According to PBEsol, NbCuB in P-62m has a bulk modulus of 246 GPa. At the HSE06 level, the (210) ordered GaAs0.75P0.25 surface in P-43m (half a layer of As termination above 2 Ga, from the bulk band edges) shows a surface ionization energy of 5.1 eV. At the r2SCAN+U level, NiVF6 in P-1 shows an electron effective mass of 35.00 m_e. At the PBEsol level, Ca incorporated on the Ti sublattice (Ca(Ti)) in tetragonal strontium titanate in I4/mcm (substitution level 1/8) (remark: doubtful) shows a substitution energy of 6.8 eV. At the r2SCAN+rVV10 level, C20H24Cl2N8Ru in I4 shows a mean Bader charge (Ru) of 1.21 e, a mean Bader charge (C) of 0.43 e, a mean Bader charge (N) of -1.29 e, a mean Bader charge (H) of 0.08 e and a mean Bader charge (Cl) of -0.63 e. At the r2SCAN level, V2SnC in R-3m shows an electrons per atom (filled shells, V 3d) of 3.9, a band centre from the Fermi level (filled shells, V 3d) of -2.41 eV, an electrons per atom (filled shells, Sn 5s) of 1.4, a band centre from the Fermi level (filled shells, Sn 5s) of -7.67 eV, an electrons per atom (filled shells, Sn 5p) of 2.8 and a band centre from the Fermi level (filled shells, Sn 5p) of -3.76 eV. At the r2SCAN level, LaCuZnAl2 in Imm2 shows an interband ε2 (3 eV) of 13 and an interband ε2 (5 eV) of 8.6. According to r2SCAN+rVV10, CsCuUSe3 in Cmcm has a band centre from the valence band top (filled shells, U 5f) of -0.67 eV, an electrons per atom (filled shells, Se 4p) of 4.6 and a band centre from the valence band top (filled shells, Se 4p) of -2.85 eV. According to r2SCAN+U, CuRhO3 in Cmmm has a spin polarisation at Fermi level of 100 %. At the HSE06 level, Na2CaNpCl8 in P2/m shows a calculated band gap of 3.1 eV. At the r2SCAN+rVV10 with HSE06 band edges level, TaN(11-20) [P-6m2] deposited on Ca3VN3(010) (remark: this method failed a lab check: a barrier's change between two metals on one substrate) shows an electron barrier of 0.394 eV and a hole barrier of 1.51 eV. At the r2SCAN level, La3Pd4Ag2 in C2/m shows a reflectance (450 nm) of 46 %, a reflectance (550 nm) of 45 %, a reflectance (633 nm) of 48 % and a reflectance (650 nm) of 49 %.